According to r2SCAN with HSE06 band edges, Pd on a BP (001) substrate (remark: this method failed a lab check: a barrier's change between two contacts on one III–V crystal; this method failed a lab check: a barrier's change between two nitrides or other such compounds on Si or Ge) has a Schottky barrier height for electrons of 1.50 eV and a Schottky barrier height for holes of 0.442 eV.

At the r2SCAN+rVV10 shifted to the HSE06 gap level, C24H24O2S6 in P-1 shows a refractive index n at 46° from [010] (λ = 589 nm) of 1.25, a refractive index at 589 nm at 29° to the c axis of 1.60 and a refractive index n at 58° from [010] (λ = 589 nm) of 2.86.